With hybrid DFT (HSE06), we obtain for Ag4Fe2Sn2Se7S (space group Pm) (at 2 GPa) a calculated E_g^dir of 1.216 eV and a maximum site-projected spin moment of 3.487 μB.

With r²SCAN+rVV10, we obtain for YB (space group R3̄m) an imaginary part of the interband dielectric function at 0.5 eV of 63, an imaginary part of the interband dielectric function at 0.75 eV of 16, an imaginary part of the interband dielectric function at 1 eV of 11, an imaginary part of the interband dielectric function at 1.25 eV of 12, an imaginary part of the interband dielectric function at 1.5 eV of 15 and an imaginary part of the interband dielectric function at 2 eV of 9.9.

Calculations on a-H₃₆Si₆₄ (ρ = 1.989 g/cm³) with r²SCAN+rVV10 (remark: a learned potential made the glass) yield an elastic modulus of 66.4 GPa, an average coordination number Z of 3.99, a mean bond length of 2.339 Å, a per-atom formation energy of 0.202 eV per atom and a pressure of 2.1 GPa.

Calculations on iridarsenite (IrAs₂) with DFT (r2SCAN) yield an optical permittivity ε_opt of 18.2, an ionic contribution to the dielectric constant of 6.32, a refractive index n of 4.26, a Δn of 0.239, a normal-incidence reflectance below the band gap of 0.384 and an electronic contribution to the polarizability of 10.8 Å³ per formula unit.

Calculations on Ca₂Ni₃P₄ (space group P4̄m2) with DFT (r2SCAN) yield a reflectivity (450 nm) of 36 %, a reflectivity (550 nm) of 38 %, a reflectivity (633 nm) of 31 % and a reflectivity (650 nm) of 30 %.

With hybrid DFT (HSE06), we obtain for the V_{Hg} defect in HgZn₂S₃ (space group Fdd2) a transition level (+2/0) above E_v of 0.49 eV, a transition level (+2/0) below E_c of 1.61 eV, a transition level (0/-2) above E_v of 0.86 eV and a transition level (0/-2) below E_c of 1.25 eV.

With DFT (r2SCAN), we obtain for Ag₆Zn₆Sn (space group Immm) a Zn–Zn nearest-neighbor distance of 2.56 Å, a distance between the nearest silver and zinc atoms of 2.75 Å and a distance between the nearest silver and tin atoms of 3.04 Å.

Calculations on CaIrSn2 (space group Immm) with rev-vdW-DF2 yield a calculated band gap of 0.00 eV.

With DFT-PBEsol, we obtain for InGa3P3Sb (space group P3m1) (-1.6% biaxial strain in the (11-20) plane) a total energy per atom referenced to zero strain of 4.835 meV atom⁻¹ and a mean in-plane stress σ_∥ (positive = tensile) of -2.142 GPa.

With vdW-DF-cx, we obtain for Cs₂KRbCa₄Sb₄ (space group I4mm) (-1% axial strain in the [100] direction) an atomic volume of 40.7 A^3/atom.

Calculations on RhSnS₄ (space group C2/m) with r²SCAN+rVV10 yield a bare conduction-electron plasma energy E_p of 2.13 eV, a minimum Drude plasma frequency over polarization directions of 1.48 eV, a lowest plasmon energy of 8.41 eV, a solar absorptance at zero transmittance of 66 %, a T_lum (film thickness 10 nm) of 59 % and a hyperbolic spectral bandwidth Δ(ħω) of 0.07 eV.

Calculations on (C₄N₄S₄Cl₂)(PF₆) (space group C2/c) with r²SCAN+rVV10 shifted to the HSE06 gap yield a 589 nm absorption coefficient due to k-conserving transitions of 44 per μm.

Calculations on La₂IrGa₁₀ (space group I4/mmm) with DFT (r2SCAN) yield a reflectivity (450 nm) of 59 %, a reflectivity (550 nm) of 61 %, a reflectivity (633 nm) of 61 % and a reflectivity (650 nm) of 61 %.

With r²SCAN+rVV10, we obtain for K₂HgZnBr₆ (space group R3) a V_zz at the Zn nucleus of 12.7 ×10²¹ V/m², a Zn quadrupolar asymmetry parameter η_Q of 0.00, a magnitude of e²qQ/h at the Zn site of 37.4 MHz and a position of the highest-frequency peak in the zinc NQR spectrum of 11.2 MHz.

With r²SCAN+rVV10, we obtain for Lu₂MnSe₄ spinel (absolute temperature 300 K) a κ_L of 4.6 W/m·K, a κ_L (isotopically pure) of 4.7 W/m·K, a lattice thermal conductivity at a crystallite size of 100 nm of 2.3 W/m·K, a lattice thermal diffusivity of 3.0 mm²/s, a ρc_v of 1.52 MJ/(m³ K) and a heat-capacity-weighted anharmonic phonon linewidth as a percentage of frequency of 1.2.

Calculations on Hg₂W₃O₈ (space group P6₃mc) with Boltzmann equation in r²SCAN+U yield a r2SCAN+U coherence fraction κ_C/(κ_P + κ_C) at 300 K of 14.57 %, a ratio of maximum to minimum directional lattice thermal conductivity at 300 K from the Boltzmann transport equation with r2SCAN+U of 1.29, a smallest principal value of the lattice thermal conductivity tensor at 300 K from the Boltzmann transport equation with r²SCAN+U of 1.77 W/m·K, a mode-averaged phonon linewidth normalized by frequency at 300 K in r2SCAN with a Hubbard U correction of 2.3 % and a Tr(κ_ph)/3 at 300 K from the phonon Boltzmann equation at the r2SCAN+U level of 2.11 W/m·K.